First-principles data

At the r2SCAN+U level, Ba3Pu4O12 (C2/m) shows a mean atomic volume of 17.2 A^3/atom.

According to r²SCAN, monoclinic Zr2PdS4 (Cm) has a mean atomic volume of 21.2 A^3/atom.

At the r²SCAN level, Ni2Cu3 (P4132) shows a mean atomic volume of 11.3 A^3/atom.

According to r²SCAN, B2 TiCo (Pm-3m) (no spin) has a mean atomic volume of 12.8 A^3/atom.

At the GGA-PBEsol level, monoclinic AuRbSeTe2 (C2/c) shows a mean atomic volume of 33.1 A^3/atom.

According to LDA, Ta4Au (I4/m) has a mean atomic volume of 17.0 A^3/atom.

According to PET-MAD-S 1.6 (machine-learned potential), Os4Ga (I4/m) has a mean atomic volume of 14.0 A^3/atom.

According to r²SCAN, tetragonal W2VB2 (P4/mbm) has a mean atomic volume of 10.8 A^3/atom.

According to LDA, rhombohedral Nb6CN5 (R32) has a mean atomic volume of 10.6 A^3/atom.

According to HISS, Cs2NiF5 (P4/mmm) has a mean atomic volume of 21.0 A^3/atom.

According to r²SCAN, orthorhombic RbHClF (Ima2) has a mean atomic volume of 21.7 A^3/atom.

At the r2SCAN+rVV10 level, tetragonal CdAg2GeTe4 (I-42m) shows a mean atomic volume of 31.6 A^3/atom.